Crystal  Functional  Remark  Result
Fd-3m LuIr2(111) on Fm-3m Cu(111)  r2SCAN+rVV10  -  interface separation energy 3.42 J/m²; shortest nearest-neighbor distance across the interface 2.47 Å; work function of the film minus that of the substrate -0.902 eV
Sr-terminated orthorhombic perovskite-type SrSnO3(010)/Fe(110) interface  r2SCAN+rVV10  this method failed a lab check: a work of adhesion's change between two substrates  work of interfacial separation per unit area 1.24 J/m²; W_adh (upper limit 2 × metal surface energy) 1.24 J/m²; contact angle (CA) 124 degrees
Mo(100) (Im-3m)/TiN(100) (Fm-3m) stack, coincidence cell 2  r2SCAN+rVV10  -  interface separation energy 5.21 J/m²; shortest nearest-neighbor distance across the interface 2.09 Å; work function of the film minus that of the substrate 1.28 eV
PdSb2(100) (Pa-3)/LuNiSb(110) (F-43m) stack  r2SCAN+rVV10  this method failed a lab check: work of separation  interface separation energy 1.49 J/m²
Ni(001) on SrO(001) (rock salt structure)  r2SCAN+rVV10  this method failed a lab check: a work of adhesion's change between two substrates  work of interfacial separation per unit area 1.28 J/m²; W_adh (upper limit 2 × metal surface energy) 1.28 J/m²; contact angle (CA) 124 degrees
In(001) (I4/mmm)/ZrAl3(101) (I4/mmm) stack, coincidence cell 3  r2SCAN+rVV10  -  interface separation energy 2.11 J/m²; shortest nearest-neighbor distance across the interface 2.80 Å; work function of the film minus that of the substrate -0.158 eV
ZrIr3(110) (Pm-3m)/Li2AgSb(110) (F-43m) stack  r2SCAN+rVV10  this method failed a lab check: work of separation  interface separation energy 2.89 J/m²
Fm-3m PbF2(110) on Amm2 BaTiO3(010)  r2SCAN+rVV10  -  interface separation energy 1.66 J/m²; shortest nearest-neighbor distance across the interface 2.09 Å; interface dipole barrier -0.279 eV
SrO(100) (Fm-3m)/Ca2SiO4(100) (Pnma) stack  r2SCAN+rVV10  -  interface separation energy 0.737 J/m²; shortest nearest-neighbor distance across the interface 2.29 Å; interface dipole barrier 0.449 eV
Co(0001) (P63/mmc)/AlInAs2(100) (P-4m2) [zincblende (110)] stack  r2SCAN+rVV10  this method failed a lab check: work of separation  interface separation energy 2.07 J/m²
Pnma TiB(101) on P63mc AlN(10-10)  r2SCAN+rVV10  this method failed a lab check: work of separation  interface separation energy 3.06 J/m²
CdBr2(0001) (P63mc)/YF3(101) (Pnma) stack  r2SCAN+rVV10  -  interface separation energy 0.232 J/m²; shortest nearest-neighbor distance across the interface 3.04 Å; interface dipole barrier -0.252 eV
LaPb3(110) (Pm-3m)/BaZnF4(010) (Cmc21) stack  r2SCAN+rVV10  this method failed a lab check: work of separation  interface separation energy 0.556 J/m²
rock salt-type ZrN(110)/Ca(001) interface  r2SCAN+rVV10  -  work of interfacial separation per unit area 2.50 J/m²; W_adh (upper limit 2 × metal surface energy) 1.10 J/m²; contact angle (CA) 0 degrees; interface distance d_int 1.80 Å
Al-terminated 211 MAX-type Ti2AlN(0001)/Cu(001) interface  r2SCAN+rVV10  -  work of interfacial separation per unit area 3.53 J/m²; W_adh (upper limit 2 × metal surface energy) 3.53 J/m²; contact angle (CA) 41 degrees; interface distance d_int 1.95 Å
Cu3PSe4(010) (Pmn21)/HfSe2(0001) (P-3m1) stack  r2SCAN+rVV10  -  interface separation energy 0.28 J/m²; shortest nearest-neighbor distance across the interface 2.67 Å; interface dipole barrier -0.23 eV
Mg2GeO4(110) (Fd-3m)/BaTiO3(010) (Amm2) stack  r2SCAN+rVV10  -  interface separation energy 3.15 J/m²; shortest nearest-neighbor distance across the interface 1.77 Å; interface dipole barrier 1.29 eV
MgGeP2(110) (I-42d)/AlP(110) (F-43m) stack  r2SCAN+rVV10  -  interface separation energy 2.01 J/m²; shortest nearest-neighbor distance across the interface 2.33 Å; interface dipole barrier -0.323 eV
WSe2(0001) (P63/mmc)/La4Ti3O12(0001) (R-3) stack  r2SCAN+rVV10  -  interface separation energy 0.508 J/m²; shortest nearest-neighbor distance across the interface 3.26 Å; interface dipole barrier 0.219 eV
ThRh3(111) (Pm-3m)/MoC(11-20) (P-6m2) stack  r2SCAN+rVV10  -  interface separation energy 4.86 J/m²; shortest nearest-neighbor distance across the interface 2.17 Å; work function of the film minus that of the substrate -0.405 eV
LiPb(11-20) (R-3m)/Au(111) (Fm-3m) stack  r2SCAN+rVV10  -  interface separation energy 1.66 J/m²; shortest nearest-neighbor distance across the interface 2.57 Å; work function of the film minus that of the substrate -1.38 eV
PbSe(110) (Fm-3m)/Ga2AsP(112) (P-4m2) [zincblende (110)] stack  r2SCAN+rVV10  -  interface separation energy 0.57 J/m²; shortest nearest-neighbor distance across the interface 2.28 Å; interface dipole barrier -0.50 eV
V2AlC(0001) (P63/mmc)/NiGe(101) (Pnma) stack  r2SCAN+rVV10  -  interface separation energy 4.33 J/m²; shortest nearest-neighbor distance across the interface 2.43 Å; work function of the film minus that of the substrate 0.00694 eV
Cmcm CrB(010) on P41212 TeO2(101)  r2SCAN+rVV10  this method failed a lab check: work of separation  interface separation energy 2.07 J/m²